hybrid DFT (HSE06) run on m-hafnium oxide, La-for-Hf substitution (remark: shallow levels aren't counted) finished: lowest stable charge state = -1 e
DFT (r2SCAN) run on Hf2ZrIn (I4/mmm) finished: E_f = -0.21 eV/atom
MACE-MPA-0 (machine-learned potential) run on FeCoNi4S8 (I-4m2), neutral native Co interstitial, 28-atom supercell, referenced to the pure elements finished: defect formation energy = 0.08 eV
DFT (r2SCAN) run on rubidium neodymium tetraphosphate (P21/c) finished: V_zz(Rb) = -3.73 ×10²¹ V/m², Rb quadrupolar asymmetry parameter η_Q = 0.55, unsigned quadrupole coupling constant (QCC) of Rb = 12.0 MHz, highest NQR transition frequency for Rb = 6.31 MHz
r2SCAN+rVV10 run on C11H14N2O4 (P21) finished: average Bader volume per C atom = 8.9 Å^3, average Bader volume per H atom = 5.9 Å^3, average Bader volume per O atom = 15.8 Å^3, average Bader volume per N atom = 9.7 Å^3
r2SCAN+rVV10 run on amorphous Ta31Ge30Si24Nb15 oxide (remark: a learned potential made the glass; the cells have voids; this method failed its lab check; its conductivities tend to be low) finished: thermal conductivity (Allen-Feldman, 100 K) = 0.353 W/m-K, thermal conductivity (Allen-Feldman, 150 K) = 0.458 W/m-K, thermal conductivity (Allen-Feldman, 200 K) = 0.527 W/m-K, thermal conductivity (Allen-Feldman, 250 K) = 0.578 W/m-K, thermal conductivity (Allen-Feldman, 400 K) = 0.669 W/m-K, thermal conductivity (Allen-Feldman, 500 K) = 0.701 W/m-K
DFT (r2SCAN) run on La2Ru2Al (Immm) finished: reflectivity for light of wavelength 450 nm = 58 %, reflectivity for light of wavelength 550 nm = 52 %, reflectivity for light of wavelength 633 nm = 52 %, reflectivity for light of wavelength 650 nm = 52 %
HSE06 + SOC run on farringtonite magnesium phosphate, holes (remark: The holes are so heavy that they may hop rather than move in bands, which the calculation assumes) finished: Seebeck coefficient α for a doping density of 1e+18/cm³ at 900 K = 861 μV/K, Seebeck coefficient α for a doping density of 1e+19/cm³ at 900 K = 663 μV/K, Seebeck coefficient α for a doping density of 1e+20/cm³ at 900 K = 464 μV/K, Seebeck coefficient α for a doping density of 1e+21/cm³ at 900 K = 265 μV/K
DFT (r2SCAN) run on barium cyanate (R-3c) finished: E_f = -1.37 eV/atom
r2SCAN with HSE06 band edges run on B2CS (I-42d), Si-for-B substitution, defect formation energy minimized over growth conditions finished: formation energy with the Fermi level at midgap = 2.19 eV
vdW-DF-cx run on PbHgO2 (R-3m) finished: volume per atom = 20.5 Å^3/atom
DFT (r2SCAN) run on Al2SbP (I-42d) finished: modulus of rigidity = 41 GPa, Young's modulus = 103 GPa
DFT (r2SCAN) run on NbWIr6 (P4/mmm) finished: V_zz(Nb) = -0.52 ×10²¹ V/m², Nb quadrupolar asymmetry parameter η_Q = 0.00, unsigned quadrupole coupling constant (QCC) of Nb = 4.02 MHz, highest NQR transition frequency for Nb = 0.670 MHz, V_zz(W) = 0.56 ×10²¹ V/m², W quadrupolar asymmetry parameter η_Q = 0.00
DFT (r2SCAN) run on aluminum vanadate (Cmcm) finished: vibrational free energy at 50 K = 86 meV/atom, vibrational free energy at 100 K = 85 meV/atom, vibrational free energy at 200 K = 80 meV/atom, vibrational free energy at 298 K = 69 meV/atom, vibrational free energy at 600 K = 2 meV/atom, vibrational free energy at 1000 K = -139 meV/atom
DFT (r2SCAN) run on CaPdAuGa2 (P4/nmm) finished: plasma frequency ω_p = 4.67 eV, RMS Fermi velocity = 6.19 ×10⁵ m/s, product of resistivity and mean free path = 15.5 ×10⁻¹⁶ Ω m², lowest Drude plasma frequency = 3.01 eV, plasma frequency along the direction where it is highest = 5.31 eV, resistivity–mean free path product along the best axis = 11.9 ×10⁻¹⁶ Ω m²
DFT-PBEsol run on InAlMo2O8 (P-3m1), +1% biaxial strain in the (0001) plane, other dimensions held finished: min. optical phonon freq. at Γ (imag. as negative) = 19.69 cm-1, one-third of the trace of the high-frequency dielectric tensor = 3.634, mean long-wavelength refractive index = 1.906, linear birefringence (e-ray index minus o-ray index) = -0.097